Computed values

crystal & space group & method & result \\
\hline
intermetallic TiAgAl3 & P3m1 & PET-MAD-S 1.6 (machine-learned potential) & volume of the unit cell 89.23 Å³; number of atoms in the cell 5 \\
intermetallic FeIr3 & Pm-3m & PET-OMat-S (machine-learned potential) & volume of the unit cell 55.65 Å³; number of formula units Z 1; volume per atom 13.91 Å³ \\
intermetallic PtAgIn4 & P4/mmm & r2SCAN meta-GGA & volume of the unit cell (6 atoms) 137.1 Å³; volume per atom 22.85 Å³ \\
CuZrSiAs & P4/nmm & SevenNet-l3i5 (machine-learned potential) & volume of the unit cell 130.9 Å³; number of formula units Z 2; volume per atom 16.36 Å³ \\